DFT-r2SCAN run on ScY₅N₆ (C2/m, #12) finished: EPC constant λ at a p-type doping level of 0.1 holes/atom (r2SCAN) = 0.27, ω_log (r2SCAN, 0.1 holes/atom) = 34.0 meV, superconducting critical temperature Tc at a hole doping of 0.1 per atom (anisotropic theory, r2SCAN) = 0.2 K, r2SCAN superconducting transition temperature at a doping of 0.1 holes per atom = 0.0 K